r²SCAN+rVV10 shifted to the HSE06 gap predicts that Na2AgSnCl8 [P-1] has a refractive index at 589 nm at 37° to the c axis of 1.74, a refractive index at 589 nm at 53° to the c axis of 1.91 and a refractive index at 589 nm for light polarized at 39° to b of 2.42.

r²SCAN+rVV10 shifted to the HSE06 gap predicts that orthorhombic SrB₂Se₆ [#36] has a direct absorption edge (α = 1 μm⁻¹) of 3.05 eV, a calculated E_onset − Eg of 0.36 eV, a direct absorption edge (α = 10 μm⁻¹) of 3.32 eV, a 589 nm absorption coefficient due to k-conserving transitions of 0.00 per μm and an ideal solar cell efficiency for a 0.5 μm thick absorber with direct absorption only of 4.1 %.